{"compound": "Ti3V2N4", "space_group": "C2/m", "method": "PBEsol+DMFT", "Sommerfeld constant [mJ/(mol K²)]": 5.886}
{"compound": "niobium(III) oxide (Nb2O3)", "space_group": "C2/c", "system": "(100)-oriented surface, 8.2 Å film", "method": "PBEsol+DMFT", "Sommerfeld constant [mJ/(mol K²)]": 2.355}
{"compound": "ordered Ba0.5Sr0.5NbO3", "space_group": "Fm-3m", "system": "at 2.5 GPa", "method": "PBEsol+DMFT", "Sommerfeld constant [mJ/(mol K²)]": 4.050}
{"compound": "ZnNi3S4", "space_group": "P-43m", "method": "PBEsol+DMFT", "Sommerfeld constant [mJ/(mol K²)]": 21.920}
{"compound": "Ru2CoNi", "space_group": "P-6m2", "system": "(11-20)-oriented surface, 3.9 Å film", "method": "PBEsol+DMFT", "Sommerfeld constant [mJ/(mol K²)]": 58.04}
{"compound": "WB", "system": "(100) film, about 10 Å thick, with Mo for the outermost W", "method": "PBEsol+DMFT", "Sommerfeld constant [mJ/(mol K²)]": 2.478}
{"compound": "FeGa2Al6", "space_group": "P-62m", "method": "PBEsol+DMFT", "Sommerfeld constant [mJ/(mol K²)]": 14.283}
{"compound": "TiPt2In", "space_group": "P4/mmm", "method": "PBEsol+DMFT", "Sommerfeld constant [mJ/(mol K²)]": 8.648}
{"compound": "HfTi2Sn", "space_group": "Pmmm", "method": "PBEsol+DMFT", "Sommerfeld constant [mJ/(mol K²)]": 10.308}
{"compound": "CsCl-type titanium aluminide (TiAl)", "method": "PBEsol+DMFT", "Sommerfeld constant [mJ/(mol K²)]": 7.362}
{"compound": "Pd4TeSe3I8", "space_group": "Cm", "method": "PBEsol+DMFT", "Sommerfeld constant [mJ/(mol K²)]": 3.10}
{"compound": "Ta2CrFe", "space_group": "Fm-3m", "method": "PBEsol+DMFT", "Sommerfeld constant [mJ/(mol K²)]": 5.324}